Computed values

Q: What does r²SCAN+rVV10 with HSE06 band edges give for a neodymium-for-zinc substitution in MgSe₂Zn (R3m, #160) (under the most favorable growth conditions for the defect)?
A: The defect formation energy at mid-gap is 1.07 eV.

Q: What does r²SCAN+rVV10 shifted to the HSE06 gap give for GeLaSe₃ (P2₁/c, #14)?
A: The static index of refraction (electronic only) is 2.76, the electronic contribution to the dielectric constant is 7.62, the refractive index at 589 nm is 3.02, the long-wavelength refractive-index anisotropy is 0.040, the refractive-index anisotropy at 589 nm is 0.075 and the threshold energy for direct absorption of 1 per micrometer is 2.59 eV.

Q: What does r²SCAN+rVV10 give for Rb5AgO2(CO3) (Pmm2)?
A: The mean atomic volume is 23.9 A^3/atom.

Task: estimate the r2SCAN result for P₄SiSr₃ (Pnma, #62).
Answer: C11 89.1 GPa, C12 36.6 GPa, C13 14.1 GPa, C22 106 GPa, C23 27.8 GPa and C33 89.5 GPa

Q: What does r2SCAN give for CrGe₂La₆S₁₄ (P1, #1)?
A: The average Bader volume of La is 20.8 Å3, the average Bader volume of Cr is 11.7 Å3, the average Bader volume of Ge is 12.1 Å3 and the average Bader volume of S is 27.5 Å3.

Q: What does r²SCAN+rVV10 give for AlK₃S₃ (C2/m, #12)?
A: The ΔE(VB1–VB2) is 0.04 eV.

Task: estimate the r2SCAN result for AgNbO3 (Pm-3m).
Answer: ΔE(VB1–VB2) 0.33 eV

Q: What does r2SCAN give for Ca₄N₉Ta₃Ti₂ (P2/m, #10)?
A: The density is 7.33 g/cc, the formation energy ΔEcp relative to the most competing phases is 41 meV/atom, the atomisation energy per atom is 6.23 eV atom⁻¹ and the DOS at the Fermi level is 0.25 per eV per atom.

Task: estimate the PBEsol result for BCW (P2/m, #10) ((1,1) superlattice).
Answer: mean atomic volume 8.8 A^3/atom

Task: estimate the r2SCAN result for InNaO₆Te₂ (Pbca, #61).
Answer: electron effective mass along [100] 0.72 m₀, electron effective mass along b 1.2 m₀ and electron effective mass along c 2.9 m₀

Task: estimate the HSE06 result for an iron-for-scandium substitution in SSc₂Se₂ (C2/m, #12) (on the 4g position, fractional coordinates 0, 0.34, 0).
Answer: acceptor ionization energy (0/-) 0.69 eV and (0/-) charge transition level below the CBM 0.84 eV

Q: What does r²SCAN with HSE06 band edges give for AlN(10-10) with an YSe overlayer (remark: this method failed its lab check)?
A: The Ec − EF at the interface is 1.70 eV and the EF − Ev at the interface is 3.91 eV.